DFT results

We ran DFT-r2SCAN on trigonal Ba₃MgRu₂O₉ in P-3m1, No. 164 (remark: without LO-TO splitting) and found that its highest zone-center phonon is 742 cm-1.

When rhombohedral BaMoF₆ in R-3m, No. 166 is calculated with DFT-PBEsol (remark: without LO-TO splitting), the highest zone-center phonon is 608 cm-1.